Calculated properties

According to r2SCAN, La3Ni3Ga2 (space group Cmcm) has a resistivity times mean free path along worst axis of 37.1 ×10⁻¹⁶ Ω m² and a spin polarisation of current of 14 %.

At the r2SCAN level, RbPtO2 (space group Cmcm) shows a net moment of 0.0 μB per atom.